Simulation summary

Q: What does PBEsol+DMFT give for cubic Cr$_{2}$As (Fm-3m, #225) (remark: not the ground state)?
A: The max. long-lived d moment (PM state) is 2.773 μ_B and the maximum equal-time d-shell moment is 3.220 μ_B.

Q: What does PBEsol+DMFT give for the (001) surface of CrB-type manganese monoboride (8.8 Å thin film)?
A: The max. long-lived d moment (PM state) is 2.956 μ_B and the maximum equal-time d-shell moment is 3.246 μ_B.

Task: estimate the PBEsol+DMFT result for rhombohedral Co$_{3}$CuAl$_{3}$ (R3m, #160).
Answer: max. long-lived d moment (PM state) 1.130 μ_B, maximum equal-time d-shell moment 1.736 μ_B and quasiparticle mass enhancement factor m*/m$_{b}$ 2.377

Task: estimate the PBEsol+DMFT result for tetragonal LiNa$_{2}$VSe$_{4}$ (I-42m, #121).
Answer: max. long-lived d moment (PM state) 0.000 μ_B and maximum equal-time d-shell moment 1.713 μ_B

Q: What does PBEsol+DMFT give for tetragonal CdPt$_{4}$PdSb (P4/mmm, #123)?
A: The max. long-lived d moment (PM state) is 0.012 μ_B, the maximum equal-time d-shell moment is 0.647 μ_B and the quasiparticle mass enhancement factor m*/m$_{b}$ is 1.005.

Q: What does PBEsol+DMFT give for tetragonal NbCo$_{3}$Ti$_{2}$ (P4/mmm, #123)?
A: The max. long-lived d moment (PM state) is 0.256 μ_B, the maximum equal-time d-shell moment is 1.749 μ_B and the quasiparticle mass enhancement factor m*/m$_{b}$ is 1.427.

Q: What does PBEsol+DMFT give for monoclinic Fe$_{5}$Co$_{2}$Ni$_{5}$ (C2/m, #12) (shear strain of +3.38% between the [010] and [001] directions)?
A: The max. long-lived d moment (PM state) is 2.253 μ_B and the maximum equal-time d-shell moment is 2.594 μ_B.

Q: What does PBEsol+DMFT give for tetragonal Rh$_{4}$Co (I4/m, #87)?
A: The max. long-lived d moment (PM state) is 1.016 μ_B, the maximum equal-time d-shell moment is 1.763 μ_B and the quasiparticle mass enhancement factor m*/m$_{b}$ is 1.736.

Q: What does PBEsol+DMFT give for As substituting for O (site 3 of 4) in Na2H2Ni3P2O10 (P-1) (1 in 20)?
A: The max. long-lived d moment (PM state) is 1.881 μ_B and the maximum equal-time d-shell moment is 1.912 μ_B.

Q: What does PBEsol+DMFT give for rhombohedral CoPt$_{3}$ (R-3m, #166)?
A: The max. long-lived d moment (PM state) is 1.477 μ_B, the maximum equal-time d-shell moment is 1.868 μ_B and the quasiparticle mass enhancement factor m*/m$_{b}$ is 2.493.

Q: What does PBEsol+DMFT give for tetragonal V$_{2}$GaS$_{4}$ (I4$_{1}$/amd, #141) ([110] axis strained uniaxially by +2%)?
A: The max. long-lived d moment (PM state) is 2.386 μ_B and the maximum equal-time d-shell moment is 2.689 μ_B.

Q: What does PBEsol+DMFT give for RuPdPtO6 (P312)?
A: The max. long-lived d moment (PM state) is 1.696 μ_B and the maximum equal-time d-shell moment is 2.074 μ_B.

Q: What does PBEsol+DMFT give for orthorhombic Co$_{2}$Pt$_{6}$Ni (Fmmm, #69)?
A: The max. long-lived d moment (PM state) is 1.525 μ_B, the maximum equal-time d-shell moment is 1.898 μ_B and the quasiparticle mass enhancement factor m*/m$_{b}$ is 2.479.

Task: estimate the PBEsol+DMFT result for the (001) surface of CoCr2Se4 (C2/m) (10.9 Å film) (remark: doubtful: the cells may differ in a second way, such as a distortion that only some of them made, so their differences needn't come from the stated change).
Answer: max. long-lived d moment (PM state) 2.678 μ_B and maximum equal-time d-shell moment 3.073 μ_B

Task: estimate the PBEsol+DMFT result for RhPdO2 (R-3m) (-2% uniaxial strain along [11-20]).
Answer: max. long-lived d moment (PM state) 0.105 μ_B, maximum equal-time d-shell moment 1.033 μ_B and quasiparticle mass enhancement factor m*/m$_{b}$ 1.276

Q: What does PBEsol+DMFT give for cubic FeGa (Pm-3m, #221)?
A: The max. long-lived d moment (PM state) is 0.937 μ_B, the maximum equal-time d-shell moment is 1.934 μ_B and the quasiparticle mass enhancement factor m*/m$_{b}$ is 2.110.

Task: estimate the PBEsol+DMFT result for triclinic C$_{6}$H$_{23}$N$_{3}$NiO$_{7}$Te (P-1, #2).
Answer: max. long-lived d moment (PM state) 1.846 μ_B and maximum equal-time d-shell moment 1.888 μ_B

Task: estimate the PBEsol+DMFT result for hexagonal Mg$_{6}$MnAs$_{2}$ (P-62c, #190) (remark: not the ground state).
Answer: max. long-lived d moment (PM state) 3.363 μ_B and maximum equal-time d-shell moment 3.474 μ_B

Task: estimate the PBEsol+DMFT result for rhombohedral manganese(II) oxide (R3m, #160) (in the CoO lattice).
Answer: max. long-lived d moment (PM state) 4.677 μ_B and maximum equal-time d-shell moment 4.711 μ_B

Q: What does PBEsol+DMFT give for the (001) surface of cubic Ti$_{4}$MnSe$_{8}$ (F-43m, #216) (10.4 Å thin film)?
A: The max. long-lived d moment (PM state) is 4.332 μ_B and the maximum equal-time d-shell moment is 4.393 μ_B.

Q: What does PBEsol+DMFT give for rhombohedral Cu$_{3}$Ni (R-3m, #166)?
A: The max. long-lived d moment (PM state) is 0.209 μ_B, the maximum equal-time d-shell moment is 0.987 μ_B and the quasiparticle mass enhancement factor m*/m$_{b}$ is 1.564.

Task: estimate the PBEsol+DMFT result for hexagonal Fe$_{3}$SnTe$_{2}$ (P6$_{3}$/mmc, #194).
Answer: max. long-lived d moment (PM state) 2.317 μ_B and maximum equal-time d-shell moment 2.607 μ_B

Task: estimate the PBEsol+DMFT result for monoclinic Fe$_{6}$Ir$_{2}$RhAu$_{3}$ (C2/m, #12).
Answer: max. long-lived d moment (PM state) 2.674 μ_B and maximum equal-time d-shell moment 2.865 μ_B

Task: estimate the PBEsol+DMFT result for N substituting for O (site 4 of 8) in HfTa2TiO8 (Cm) (1 in 24).
Answer: max. long-lived d moment (PM state) 0.275 μ_B and maximum equal-time d-shell moment 1.237 μ_B